Simulation summary

hybrid DFT (HSE06) gives Rb2Ge2Se5 (C2/c) a theoretical least direct gap of 2.57 eV and a theoretical band gap with spin-orbit coupling of 2.54 eV.
DFT (r2SCAN) predicts that PdCu4Al2 (I4/mmm) has a wavelength (dip in reflectance) of 420 nm and a reflectance (dip in reflectance) of 40 %.